{"formula": "CaNiCuSi", "sg": "P63mc", "xc": "DFT (PBEsol)", "lowest optical-branch frequency at the BZ center (negative for an imaginary mode) [1/cm]": 59.52, "phonon resistivity ρph perpendicular to c at T = 300 K [μΩ cm]": 6.251, "phonon-limited electrical resistivity ρc at 300 K [μΩ cm]": 62.51, "λep": 0.234, "300 K electron mean free path [nm]": 14.62}